Simulation summary

[r2SCAN+U] copper cobalt fluoride CuCoF3 in C2/m: density ρ = 5.19 g/cc, formation energy with respect to competing phases = 195 meV/atom
[r2SCAN+rVV10] amorphous TiO2/MgO/Ta2O5-doped HfO2 (12.5 mol% TiO2, 6.2 mol% MgO and 4.2 mol% Ta2O5) (remark: a learned potential made the glass): density ρ = 8.490 g/cc, modulus of elasticity = 136.378 GPa, average cation CN = 6.215, average bond distance = 2.075 Å, formation energy = -3.573 eV atom⁻¹
[r2SCAN+rVV10] InSbSe in Pm: density ρ = 5.23 g/cc, formation energy with respect to competing phases = 29 meV/atom, atomisation energy per atom = 3.12 eV atom⁻¹
[r2SCAN] Mg21Ta10N30 in Cm: density ρ = 7.13 g/cc, formation energy with respect to competing phases = 90 meV/atom, atomisation energy per atom = 5.46 eV atom⁻¹, total DOS at the Fermi energy = 0.12 per eV per atom
[r2SCAN+rVV10] cesium lithium antimonide CsLi2Sb in Fm-3m: density ρ = 4.00 g/cc, formation energy with respect to competing phases = 245 meV/atom, atomisation energy per atom = 2.16 eV atom⁻¹
[r2SCAN+rVV10] mercury tin sulfide Hg2SnS4 in P-42m: density ρ = 6.00 g/cc, formation energy with respect to competing phases = 65 meV/atom, atomisation energy per atom = 2.76 eV atom⁻¹
[r2SCAN+rVV10] ordered PbZr0.75Ti0.25O3 in Pm: density ρ = 7.94 g/cc, formation energy with respect to competing phases = 27 meV/atom, atomisation energy per atom = 6.19 eV atom⁻¹
[r2SCAN+U+rVV10] iron titanium tin oxide FeTiSnO6 in P4_2nm: density ρ = 5.41 g/cc, formation energy with respect to competing phases = 125 meV/atom
[r2SCAN+rVV10] amorphous ZrO2-TiO2-Al2O3 (25.7 mol% TiO2 and 11.7 mol% Al2O3, balance ZrO2) (remark: a learned potential made the glass): density ρ = 4.72 g/cc
[r2SCAN] uranium gold silicide UAuSi in P-6m2: density ρ = 12 g/cc
[r2SCAN] potassium silver hafnium telluride KAgHfTe3 in P2_1/m: density ρ = 6.25 g/cc, formation energy with respect to competing phases = -36 meV/atom, atomisation energy per atom = 3.73 eV atom⁻¹
[r2SCAN] La4Ni3Sn intermetallic in Pmm2: density ρ = 7.03 g/cc